Calculated properties

Compound, Symmetry, Functional, Remark, Result
ZrSiGeO6, P2, rigid-ion Morse (force field), -, cell volume V 170.7 Å³; number of formula units Z 1
Ti2TeO6, Pbcn, HSE06 hybrid DFT, -, cell volume V (Z = 4) 421.6 Å³; volume per atom 11.71 Å³
CdHgS2, F-43m, AM05, -, cell volume V 1600 Å³; number of formula units Z 16
Ba2HfSe4, I4/mmm, r2SCAN+D3(BJ), -, cell volume V (14 atoms) 430.9 Å³
BaCd2P2, P-3m1, r2SCAN meta-GGA, -, cell volume V (5 atoms) 128.9 Å³
VMo3Ga2C2, P3m1, GGA-PBEsol, -, cell volume V 101.1 Å³; number of formula units Z 1
Tl2UTe2Br2, P-1, r2SCAN+rVV10, -, cell volume V (14 atoms) 506.5 Å³
Sr2TiNbO6, P4/mmm, GGA-PBE, -, cell volume V (10 atoms) 128.9 Å³
SnO2, P3121, MACE-MPA-0+D3(BJ) (machine-learned potential), -, cell volume V (9 atoms) 142.3 Å³
YAl2BN4, P3m1, MACE-MPA-0 (machine-learned potential), -, cell volume V (8 atoms) 91.86 Å³
TaTe4, P4/mcc, r2SCAN meta-GGA, -, cell volume V 302.6 Å³; number of atoms in the cell 10
TiB, Pnma, MS-B86bl, -, cell volume V 85.53 Å³; number of formula units Z 4
CuInSiSe4, I-4, GGA-PBEsol, -, cell volume V 341.2 Å³; number of formula units Z 2
Mg2ScAu, P4mm, r2SCAN+SOC, -, cell volume V 81.57 Å³; number of atoms in the cell 4
ZrAs2, Pnma, r2SCAN meta-GGA, -, cell volume V 230.5 Å³; number of formula units Z 4
Ba2SrRuO6, R-3, HSE06 hybrid DFT, not the ground state, cell volume V (hexagonal axes) 463.7 Å³; number of atoms in the cell 30
Nb2Al, I4/mcm, rev-vdW-DF2, -, cell volume V (12 atoms) 206.8 Å³
brownmillerite Sr2In2O5, Ima2, r2SCANh, -, cell volume V (36 atoms) 557.3 Å³
LaSn2, Fd-3m, optB88-vdW, -, cell volume V 716.4 Å³; number of formula units Z 8; volume per atom 29.85 Å³
ZrPdZn, Immm, r2SCAN meta-GGA, -, cell volume V 199.4 Å³; number of atoms in the cell 12
Sr3B2S6, C2/c, r2SCAN meta-GGA, -, cell volume V 1031 Å³; number of atoms in the cell 44; volume per atom 23.44 Å³
C16H14N4O6, P21/c, r2SCAN+rVV10, -, cell volume V 726.4 Å³; number of atoms in the cell 80
TaW3Ni2, Cmmm, optPBE-vdW, -, cell volume V (12 atoms) 177.8 Å³
Mg2MnHgTe4, P3m1, r2SCAN meta-GGA, not the ground state, cell volume V 270.5 Å³; number of atoms in the cell 8
TmAg4Ga, P63mc, r2SCAN meta-GGA, -, cell volume V (Z = 2) 221.8 Å³
Zr2SnC MAX phase, -, HSE06 hybrid DFT, -, cell volume V 142.9 Å³; number of atoms in the cell 8
alpha-AlF3, -, GGA-PBEsol, -, cell volume V (hexagonal axes) 265.0 Å³; number of formula units Z 6; volume per atom 11.04 Å³
AgLi, P4/mmm, RPBE, -, cell volume V 34.07 Å³; number of atoms in the cell 2
Ni2CuSn4, R-3m, DFT-LDA, -, cell volume V (hexagonal axes) 378.5 Å³; number of formula units Z 3
MgF2, Pbcn, r2SCAN meta-GGA, -, cell volume V (12 atoms) 128.4 Å³
In4Sn2TeS, I-4, r2SCAN meta-GGA, -, cell volume V 540.0 Å³; number of formula units Z 2
Al3InNP2As, Pm, DFT-LDA, -, cell volume V (8 atoms) 148.7 Å³; volume per atom 18.59 Å³